DFT results

intermetallic Au5Pd [No. 123]
functional: r²SCAN+rVV10
cell volume (Z = 1): 100.7 Å³

α-Ta
functional: optB86b-vdW
cell volume (2 atoms): 35.76 Å³

Li2Ba2AsBi [Ama2]
functional: r2SCAN meta-GGA
remark: doubtful: the cell isn't fully relaxed
cell volume (48 atoms): 1459 Å³

intermetallic LaPtCuGa2 [No. 129]
functional: r2SCAN meta-GGA
cell volume: 190.5 Å³
number of atoms in the cell: 10

intermetallic Pd4AuNiSn4 [No. 6]
functional: MACE-MPA-0 (machine-learned potential)
cell volume (Z = 1): 192.8 Å³

AlB2-type HfB2
functional: PET-OMat-S (machine-learned potential)
cell volume: 29.86 Å³
number of atoms in the cell: 3

CrIr5 [Amm2]
functional: DFT (PBEsol)
cell volume: 163.5 Å³
number of formula units Z: 2

cubic Laves phase LaCo2
functional: r²SCAN+rVV10
cell volume (Z = 8): 387.4 Å³
volume per atom: 16.14 Å³